At the r2SCAN meta-GGA level, LaCo2Ga3 (Cmcm) shows a minimum Co–Ga interatomic distance of 2.41 angstrom and a minimum La–Ga interatomic distance of 3.20 angstrom.
According to r2SCAN+rVV10, trigonal TlPu2Cl6 (P-31m, #162) has a minimum Pu–Cl interatomic distance of 2.79 angstrom and a minimum Tl–Cl interatomic distance of 3.16 angstrom.